Calculations on TeSe (P212121) with r2SCAN+rVV10 yield a band gap pressure coefficient of -327 meV/GPa, a calculated derivative of the band gap with respect to ln V of 3.18 eV, a calculated volume deformation potential of the minimum direct band gap of 2.53 eV and a modulus of hydrostatic compression of 9.7 GPa.
Calculations on orthorhombic TNSe with r2SCAN+rVV10 yield a cell volume per atom of 22 Å^3/atom.
With r²SCAN, we obtain for the V_{F}–Hᵢ complex in calcium difluoride (CaF₂) (#225) (remark: the atom fills the vacancy; at or just beyond a band edge in HSE06) an ε(0/2-) − E_v of 8.34 eV.
With r2SCAN+U, we obtain for CeMnPuO₆ (#102) a distance between the nearest manganese and oxygen atoms of 1.96 Å, a distance between the nearest plutonium and oxygen atoms of 2.05 Å and a distance between the nearest cerium and oxygen atoms of 2.19 Å.
With HSE06 + SOC, we obtain for holes in K2PdH4 (I4/mmm) (remark: The holes are so heavy that they may hop rather than move in bands, which the calculation assumes) a max. power factor/τ (T = 300 K) of 12 ×10¹⁰ W/(m K² s), a max. power factor/τ (T = 600 K) of 14 ×10¹⁰ W/(m K² s) and a max. power factor/τ (T = 900 K) of 12 ×10¹⁰ W/(m K² s).
Calculations on Sc₁₂Fe₆Ga (#204) with r²SCAN yield a Ga 4p orbital occupancy per atom of 3.0 and a mean energy of the filled gallium 4p states measured from the Fermi level of -1.75 eV.
With r²SCAN, we obtain for the (110) Fe₂TcAl surface (#225) a work function of 4.8 eV.
With r²SCAN, we obtain for In₂SnSTe₂ (#156) a D_calc of 6.128 g cm⁻³, a mean distance to the closest neighbouring atom of 2.963 Å, a lattice parameter a of 4.328 Å, a c lattice constant of 10.62 Å and an average distance from the Sn site to its 6 nearest neighbors of 3.049 Å.
With AM05, we obtain for ordered Hg₀.₇₅Zn₀.₂₅S₀.₅Te₀.₅ (#156) a reflectance (589 nm) of 32.14 %, an index of refraction at 589 nm of 3.405, an absorption index k at 589 nm of 0.817, an index of refraction at 193 nm of 1.710 and an absorption index k at 193 nm of 1.881.
Calculations on diantimony triselenide (Sb₂Se₃) (#12) with HSE06 + SOC yield a Seebeck coefficient at zero doping and T = 600 K of -299 uV/K and a Seebeck coefficient at zero doping and T = 900 K of -244 uV/K.
Calculations on the (010) surface of KAu(SO4)2 (C2/c) (ending in 2 O over 2 O and 2 O, from the bulk band edges) with r²SCAN yield an E_vac − E_VBM of 7.9 eV.
With r²SCAN, we obtain for ordered Ge₀.₃Si₀.₇ (#44) an electron effective mass of 0.27 m_0.